Crystal & Space group & Method & Lattice vibrational free energy at 50 K [meV per atom] & Lattice vibrational free energy at 100 K [meV per atom] & Lattice vibrational free energy at 200 K [meV per atom] & Lattice vibrational free energy at 298 K [meV per atom] & Lattice vibrational free energy at 600 K [meV per atom] & Lattice vibrational free energy at 1000 K [meV per atom] \\
\hline
zinc-blende BeS & F-43m & r2SCAN & 75 & 75 & 69 & 57 & -13 & -162 \\
rhombohedral FOY & #166 & r2SCAN & 56 & 55 & 46 & 28 & -64 & -242 \\
AgCs$_2$NbS$_4$ & #70 & r2SCAN+rVV10 & 29 & 22 & -5 & -41 & -197 & -462 \\
MnN$_3$Sr$_3$ & #176 & r2SCAN & 46 & 44 & 29 & 5 & -109 & -317 \\
EuI2 & P21/c & r2SCAN+rVV10 & 11 & 0.0 & -37 & -87 & -284 & -605 \\
As$_2$Ba$_2$Ca$_2$O & #139 & r2SCAN+rVV10 & 29 & 24 & 3 & -29 & -171 & -419 \\
C$_3$N$_6$Pu$_2$ & #12 & r2SCAN & 102 & 100 & 90 & 72 & -13 & -176 \\
MgTa2O6 & Pbcn & r2SCAN & 73 & 72 & 64 & 49 & -31 & -191 \\
AsBa$_4$OSb & #107 & r2SCAN+rVV10 & 19 & 11 & -20 & -63 & -237 & -527 \\
MgO$_4$RhSc & #74 & r2SCAN & 72 & 71 & 65 & 52 & -22 & -176 \\
BiCsS$_4$Si & #14 & r2SCAN+rVV10 & 37 & 32 & 10 & -21 & -159 & -399 \\
FeLi$_3$Na$_2$O$_4$ & #58 & r2SCAN+U & 66 & 65 & 56 & 41 & -43 & -210 \\
MnPF & P-1 & r2SCAN & 43 & 40 & 27 & 3 & -109 & -316 \\
CuNSZr & #166 & r2SCAN & 50 & 48 & 34 & 12 & -96 & -296 \\
BiCaO$_5$P & #2 & r2SCAN & 76 & 74 & 64 & 46 & -42 & -213 \\
ZnCoF4 & P21/c & r2SCAN+U & 49 & 47 & 35 & 14 & -89 & -283 \\